Simulation summary

According to PET-MAD-S 1.6 (machine-learned potential), NbMo3N4 (P-3m1) has a unit-cell volume of 163.4 Å³ and a number of atoms in the cell of 16.
At the PET-OMAD-S (machine-learned potential) level, tungsten triselenide (Im-3) shows a cell volume of 701.2 Å³ and a number of formula units Z of 8.
According to DFT-LDA, HfTa3Si4 (Pmma) has a unit cell volume (16 atoms) of 249.8 Å³.
At the r2SCAN+SOC level, WTiSi2 (P21/m) shows a unit cell volume of 115.0 Å³, a number of formula units Z of 2 and a volume per atom of 14.37 Å³.
At the GGA-PBEsol level, LaBiSc2O6 (P-3m1) shows a cell volume of 146.4 Å³ and a number of formula units Z of 1.
According to PET-OMAD-S (machine-learned potential), Ga2S2Te (I41md) has a unit cell volume (Z = 4) of 501.6 Å³.
At the HSEsol level, Ta2WMo (P4mm) shows a unit cell volume of 65.39 Å³, a number of formula units Z of 1 and a volume per atom of 16.35 Å³.
According to DFT-LDA, GeTeSe (P3m1) has a conventional cell volume of 70.16 Å³ and a number of atoms in the cell of 3.
At the PET-OMat-S (machine-learned potential) level, TaCo (P4/nmm) shows a unit cell volume (4 atoms) of 57.73 Å³.
According to PET-MAD-S 1.6 (machine-learned potential), Tl2As2TiS6 (P-3) has a unit cell volume (11 atoms) of 273.3 Å³ and a volume per atom of 24.84 Å³.
At the r2SCAN+U+rVV10 level, C14H28CoN2O12 (P-1) shows a volume of the conventional unit cell of 487.9 Å³ and a number of formula units Z of 1.
According to PET-OMat-S (machine-learned potential), FePtNi2 (Pmmm) has a unit cell volume (4 atoms) of 49.59 Å³.
According to r2SCAN+rVV10, LiAlS2 (I-42d) has a unit-cell volume of 313.1 Å³ and a number of atoms in the cell of 16.
At the MACE-MPA-0 (machine-learned potential) level, Zr4WZn3 (P4/mmm) shows a unit cell volume of 149.6 Å³, a number of atoms in the cell of 8 and a volume per atom of 18.70 Å³.
At the HSE12 level, MnNi5P (P4/mmm) (remark: doubtful) shows a conventional cell volume (Z = 1) of 82.14 Å³.
At the r2SCAN+SOC level, Nb2W (I4/mmm) shows a conventional cell volume (Z = 2) of 103.3 Å³.
According to r²SCAN, Na3NdBi (P4/nmm) has a unit cell volume (Z = 4) of 767.2 Å³ and a volume per atom of 38.36 Å³.
According to GGA-PBEsol, bismuth copper oxyselenide (P4/nmm) has a volume of the conventional unit cell (Z = 2) of 135.2 Å³.
At the r2SCANh level, PbGe2O6 (P-31m) shows a unit-cell volume (Z = 1) of 95.67 Å³ and a volume per atom of 10.63 Å³.
At the r²SCAN level, Cs2Ni3S4 (P63/mmc) shows a conventional cell volume of 452.0 Å³ and a number of formula units Z of 2.
At the PET-OMat-S (machine-learned potential) level, Ba2Zr2Se3Te3 (Amm2) shows a unit cell volume (20 atoms) of 650.8 Å³.
At the DFT-LDA level, R-niobia (C2/m) shows a conventional cell volume (Z = 2) of 195.6 Å³ and a volume per atom of 13.97 Å³.
At the GGA-PBE level, Sn2Ta2O7 (Fd-3m) shows a cell volume V (Z = 8) of 1233 Å³.
According to r²SCAN, 4H-germanium carbide has a cell volume V of 95.23 Å³, a number of atoms in the cell of 8 and a volume per atom of 11.90 Å³.
According to r²SCAN, LiZrAs (P63/mmc) has a unit cell volume (Z = 2) of 96.84 Å³ and a volume per atom of 16.14 Å³.
According to GGA-PBEsol, LiRhSi2 (P4/nmm) has a unit cell volume of 114.3 Å³ and a number of formula units Z of 2.
At the r2SCAN+rVV10 level, In4Ga2Te3Se3 (Cm) shows a volume of the conventional unit cell (24 atoms) of 738.2 Å³.
At the r2SCAN+SOC level, LaAgSeS (P3m1) shows a cell volume of 327.4 Å³ and a number of atoms in the cell of 12.
According to r²SCAN, beryllium molybdate (I-4) has a unit cell volume (Z = 2) of 230.0 Å³ and a volume per atom of 19.17 Å³.
According to r²SCAN, Li5NCl2 (R-3m) has a conventional cell volume (hexagonal axes) of 324.7 Å³, a number of atoms in the cell of 24 and a volume per atom of 13.53 Å³.
According to r²SCAN, SnV2O6 (C2/m) has a conventional cell volume of 258.3 Å³ and a number of formula units Z of 2.
At the r²SCAN level, Rh3NiAl4 (P4/mmm) shows a cell volume V of 102.9 Å³ and a number of formula units Z of 1.